Q: What does r2SCAN+rVV10 give for orthorhombic SnHgSe [Cmme, no. 67] (biaxial ε∥ = -1%, (001) plane)?
A: The distance from mercury to the furthest atom in its first coordination sphere is 3.533 angstrom and the perpendicular strain ε⊥ along the (001) normal is 0.307 %.